| Formula | Space group | Theory | Remark | Result |
|---|---|---|---|---|
| K2NaAlH6 | Fm-3m | GGA-PBE | - | magnetic moment 0.00 μB/formula unit |
| Ba2MnTcO6 | I4/mmm | r²SCAN | - | total spin moment 0.00 μB/formula unit |
| W2ReC3 | R32 | r²SCAN | - | magnetic moment 0.00 μB per formula unit |
| GdY2H4 | R-3m | r²SCAN | - | magnetic moment per formula unit 8.13 μB |
| Sb2O2S | Pmmn | r2SCAN+D4 | - | total magnetic moment per formula unit 0.00 μ_B |
| cubic Laves phase Co$_{2}$Hf | - | r2SCAN+rVV10 | - | magnetic moment 2.03 μB per formula unit |
| Ru$_{11}$Si$_{5}$ | Pm-3m | HSE | another spin order may be lower | net magnetic moment 5.53 μB/formula unit |
| Fe$_{4}$O$_{9}$Sb$_{2}$ | Cc | r²SCAN | another spin order may be lower | magnetic moment 16.09 μB per formula unit |
| L12 CuNi$_{3}$ | - | GGA-PBEsol | doubtful | total spin moment 1.48 μB per formula unit |
| BiIrLaO$_{6}$ | P312 | OFR2 | another spin order may be lower | total spin moment 0.99 μB/formula unit |
| phosphorus trifluoride | Pa-3 | HSE06+D3 | - | magnetic moment per formula unit 0.00 μB |
| Cr$_{2}$FeO$_{6}$Sc | R3 | GGA-PBEsol | not the ground state | magnetic moment 10.30 μB per formula unit |
| HfNbNi2Si4 | P4mm | HSE | doubtful | total spin moment 1.49 μB per formula unit |
| AlGa$_{3}$Sc$_{6}$ | P2$_{1}$/m | r²SCAN | - | net magnetic moment 0.00 μB/formula unit |
| Rb2Ba4O | F-43m | GGA-PBE | - | total spin moment 1.23 μB/formula unit |
| Np2S5 | P42/nmc | rVV10 | doubtful: the k-mesh, or the interpolation on it, may be too coarse; another spin order may be lower | magnetic moment 6.00 μB/formula unit |
| AgTe$_{3}$TiTl | Cmcm | r²SCAN | the magnetic order is undecided | net moment 0.00 μB/formula unit |
| MnRu$_{2}$Sc$_{2}$Sn | P-3m1 | HSE | another spin order may be lower | total spin moment 3.06 μB per formula unit |
| Au$_{5}$Cs$_{2}$In$_{8}$ | P3m1 | r²SCAN | - | net magnetic moment 0.00 μB per formula unit |
| La$_{2}$O$_{9}$SiTi$_{2}$ | C2/m | r²SCAN | - | total spin moment 0.00 μB per formula unit |
| Ca$_{5}$O$_{8}$Y$_{2}$ | Immm | r²SCAN | - | magnetic moment 0.00 μB/formula unit |
| Cs2AgSbCl6 double perovskite | Fm-3m | r2SCAN+rVV10 | - | net moment per formula unit 0.00 μB |
| Ag2CdSiTe3Se | Cm | HSE | - | total magnetic moment 0.00 μB per formula unit |
| B$_{2}$CW$_{3}$ | Cmcm | r2SCAN+D4 | - | magnetic moment per formula unit 0.00 μB |